First-principles data

When CaLa3 (P4/mmm) is calculated with r2SCAN, the magnetization M is 0.00 Bohr magnetons per atom.
We ran r2SCAN on CaCr4C4 (I4/m) and found that its σ_abs/V for a small spherical nanoparticle in water at λ = 400–700 nm is 15 μm²/μm³ and its σ_abs/V for a small spherical nanoparticle in water at λ = 700–1350 nm is 5.3 μm²/μm³.
When the (311) surface of half-Heusler TaCoSn (F-43m) (ending in Sn over Ta, from the bulk band edges) is calculated with r2SCAN, the valence band maximum below the vacuum level is 4.89 eV.
We ran PET-OMat-S (machine-learned potential) on zircon-type GdAsO4 (sheared by +3.38% between the [110] and [001] axes) and found that its lowest zone-centre optic mode frequency (negative when imaginary) is 82.96 1/cm.
When CoPdO4 (P2/c) is calculated with r²SCAN+U, the magnetization M is 0.17 Bohr magnetons per atom.
When Nb3PdCu (I4mm) is calculated with r2SCAN, the bulk modulus B is 183 GPa.
When a random solid solution of MoIr0.733Rh0.267 (Pmma) is calculated with r2SCAN, the enthalpy of mixing is -2.8 meV per atom, the mixing enthalpy interaction parameter is -0.029 eV per shared site, the ρ is 14.97 g cm⁻³ and the deviation from Vegard's law, (V − V_Vegard)/V_Vegard is 0.0 %.
We ran r2SCAN on HfCrIn5 (P4/mmm) and found that its ωp is 4.23 eV, its root mean square (RMS) electron velocity on the Fermi surface is 6.56 ×10⁵ m/s, its ρλ is 20.7 ×10⁻¹⁶ Ω m², its minimum plasma frequency is 2.34 eV, its plasma frequency along the direction where it is highest is 4.91 eV and its ρλ product along the best axis is 16.3 ×10⁻¹⁶ Ω m².
When Ca2HfNb3Ir4 (C222) (at p = 6 GPa) is calculated with r2SCAN, the electronic DOS in a window of about ±0.2 eV centered on the Fermi energy is 0.343 states/eV per atom.
When tetragonal MgH2(110)/monoclinic Ba2ZnO3(010) is calculated with r²SCAN+rVV10, the work of separation per unit area is 0.30 J/m2, the shortest interatomic distance across the interface is 2.94 Å and the interfacial dipole shift is 0.46 eV.
We ran r2SCAN on Zr2AlSn (P21/m) and found that its shortest Al–Sn bond length is 2.72 Å and its shortest Zr–Al bond length is 2.82 Å.
When NaRe2O2Cl6 (Immm) is calculated with r²SCAN+rVV10, the modulus of the rhenium nuclear quadrupole coupling e²Qq/h is 2785 MHz, the highest pure quadrupole resonance frequency of rhenium is 832 MHz, the O-site Vzz is 0.46 ×10²¹ V/m², the asymmetry parameter of the electric field gradient at O is 0.62, the modulus of the oxygen nuclear quadrupole coupling e²Qq/h is 0.286 MHz and the highest pure quadrupole resonance frequency of oxygen is 0.080 MHz.
We ran PET-OMat-S (machine-learned potential) on VIr2Zn (P4/mmm) (under biaxial strain of +1% in the (001) plane) and found that its average volume per atom is 14.2 Å3/atom.
We ran r²SCAN with spin–orbit coupling on Ca5CrN5 (C2/m) and found that its SOC-induced valence-band spin splitting is 0.00 meV, its valence-band spin-splitting constant is 0.00 eV Å, its spin splitting of the conduction band is 0.00 meV and its SOC-induced spin-splitting parameter α (conduction band) is 0.00 eV Å.
When negative charge carriers (e⁻) in CuHgInTe3 (Cm) is calculated with HSE06 with spin–orbit coupling, the Seebeck coefficient (1e+18 cm⁻³ doping, 900 K) is -188 μV K⁻¹ and the Seebeck coefficient (1e+19 cm⁻³ doping, 900 K) is -139 μV K⁻¹.
When Sn4Ge4SeSTe6 (Pm) (-1% biaxial strain in the (001) plane) is calculated with r2SCAN, the average volume per atom is 28.8 Å3/atom.
We ran r2SCAN on GdPS (Pnma) (T = 300 K) and found that its percentage ratio of third-order to harmonic forces under classical thermal sampling is 17, its percent of heat-carrying phonon scattering due to four-phonon processes is 4 and its percentage of κ_lat carried by phonon coherences is 3.
When HgZnPb2Bi4 (I-4) is calculated with SevenNet-l3i5 (machine-learned potential) (remark: doubtful: it relaxed to a cell whose proportions differ from the given one's by over 8%), the average volume per atom is 39.4 Å3/atom.
When Ga substituting for Fe (site 1 of 6) in Fe11Co (P-6m2) (9.09% Ga-doped) is calculated with PBEsol+DMFT, the maximum dynamically screened moment of a d shell in the paramagnetic state is 0.568 Bohr magnetons and the largest equal-time local magnetic moment of any d shell is 1.915 Bohr magnetons.
When Rb2WF7 (Pmn21) is calculated with r²SCAN+U, the valence-band effective DOS at 300 K is 1.1e+21 cm⁻³ and the separation of the two highest valence bands in the VBM spin channel is 0.00 eV.
When BaIrSiO6 (P312) (uniaxial strain ∥ [11-20]: +2%) is calculated with r2SCAN, the lowest zone-centre optic mode frequency (negative when imaginary) is 86.02 1/cm.
We ran r²SCAN+rVV10 on C6H4O2NCl (P-1) and found that its average electron effective mass is 2.90 m_0.
When Na3Ce2USe6 (C2/m) is calculated with HSE06, the calculated direct gap Eg^dir is 1.13 eV.
When BaPd8As4 (I4/m) is calculated with r2SCAN, the mean Bader charge on barium atoms is 1.40 e, the mean Bader charge on palladium atoms is -0.15 e and the mean Bader charge on arsenic atoms is -0.05 e.